* AcCoNbO6 in C2: r2SCAN+U volume of the unit cell 243.9 Å³, number of formula units Z 2